DFT results

1. InSnSeCl [#31], start: r²SCAN: GW (G₀W₀@r2SCAN) theoretical band gap 1.48 eV
2. Ba₂ScPaO₆ [#87]: DFT (r2SCAN) electronic permittivity by r2SCAN 4.32
3. NaMnF₄ [#14]: r2SCAN+U density 3.32 g/cm³, energy above competing phases -26 meV/atom
4. Ca₂SnGeTe₄ [#8]: DFT (r2SCAN) volume 32.2 Å³ per atom